Computed values

Ni2Y [P6/mmm] / r2SCAN / lightness (L*): 81 / CIELAB a*: -1 / colour coordinate b*: 1 / CIELAB chroma: 2
Mo3Ag2Te3O16 [C2] / r2SCAN / average Bader charge of Ag: 0.79 e / average Bader charge of Mo: 2.79 e / average Bader charge of Te: 2.47 e / average Bader charge of O: -1.09 e
AuCu3Pd12 [P4/mmm] / r2SCAN / Pd–Cu nearest-neighbor distance: 2.70 Å / shortest Pd–Pd bond length: 2.70 Å / Pd–Au nearest-neighbor distance: 2.74 Å
La2Ag3Al [Cm] / PET-OMat-S (machine-learned potential) / lowest q = 0 optical phonon frequency ν_opt (minus sign if imaginary): 53.53 1/cm